Computed values

| formula | symmetry | theory | lightness (L*) | a* value | color parameter b* | C* |
|---|---|---|---|---|---|---|
| LaY$_5$Te$_6$ | No. 12 | r2SCAN+rVV10 | 58 | 16 | 32 | 36 |
| YNi$_5$B$_2$ | No. 71 | r2SCAN meta-GGA | 82 | 1 | 3 | 3 |
| HoRh2 | Fd-3m | r2SCAN meta-GGA | 83 | 4 | 2 | 5 |
| SrAuAl3 | I4mm | r2SCAN meta-GGA | 81 | 0.00 | 4 | 4 |
| Sr$_2$Pd$_4$In$_3$ | No. 64 | r2SCAN meta-GGA | 81 | 3 | 8 | 8 |
| La5PtAg4 | P4/mmm | r2SCAN meta-GGA | 77 | -9 | 7 | 11 |
| La$_2$Rh$_5$Zn$_2$Sn | No. 127 | r2SCAN meta-GGA | 77 | -2 | 7 | 8 |
| Ni$_9$Zn$_2$Ga | No. 123 | r2SCAN meta-GGA | 85 | -1 | 4 | 5 |